Simulation summary

SnSeS (#186), at 600 K / r2SCAN+rVV10 / frequency below which phonons contribute 50% of κL: 51 cm⁻¹ / frequency below which phonons contribute 90% of κL: 110 cm⁻¹
CsInF4·2H2O (C2/c) / r2SCAN / Vzz(Cs): 4.69 ×10²¹ V/m² / EFG asymmetry parameter η at the Cs site: 0.46 / magnitude of the Cs quadrupole coupling constant: 0.389 MHz / frequency of the uppermost Cs NQR line: 0.082 MHz / Vzz(In): 2.74 ×10²¹ V/m² / EFG asymmetry parameter η at the In site: 0.47
Y2TaIr4Ge3 (#115) / r2SCAN (remark: metallic, and in good metals electrons carry most of the heat) / K/G: 3.49 / longitudinal wave velocity: 4.49 km s⁻¹ / transverse speed of sound: 2.04 km s⁻¹ / Debye velocity: 2.30 km s⁻¹ / θ_Debye: 261 K / κ_min: 0.69 W m-1 K-1
57ZnO-29SnO2-14MgO glass (mol%) / r2SCAN+rVV10 (remark: a learned potential made the glass) / ρ: 5.735 g/cm^3 / tensile modulus: 109.450 GPa / mean cationic coordination number ⟨CN⟩: 4.837 / mean nearest-neighbour bond distance: 2.027 Å / formation energy E_f: -1.805 eV per atom
La2MgZrO (#123) / r2SCAN / average La Bader charge: 0.79 e / average Mg Bader charge: 0.08 e / average Zr Bader charge: -0.17 e / average O Bader charge: -1.49 e
Ag2CuPuO6 (#12) / r2SCAN / μ_0M_s: 0.090 T / spin polarization of the density of states at the Fermi level: 79 %
ordered Mg0.5Zn0.5O (#59), +3% biaxial strain in the (100) plane / MN12-SX / computed energy gap: 4.10 eV; vs experiment: Mg0.5Zn0.5O (alloy): band gap = 4.5 eV (film, metastable solid solution)
CaGeSe2 (#6), mobile electrons / r2SCAN+SOC (remark: The undoped crystal's own electrons and holes change the coefficient by 10 μV/K or more up to 10¹⁸ per cm³ at 900 K, and the second set's often at heavier doping and lower temperature too. Those values hang on the gap, and on giving electrons and holes the same relaxation time. r2SCAN usually makes a gap too narrow. HSE06 gives these bands a gap of 1.05 eV) / highest power factor normalised by the relaxation time at 300 K with a Seebeck coefficient of magnitude no less than 100 microvolts per K: 4.3 ×10¹⁰ W/(m K² s) / highest power factor normalised by the relaxation time at 600 K with a Seebeck coefficient of magnitude no less than 100 microvolts per K: 14 ×10¹⁰ W/(m K² s) / highest power factor normalised by the relaxation time at 900 K with a Seebeck coefficient of magnitude no less than 100 microvolts per K: 46 ×10¹⁰ W/(m K² s)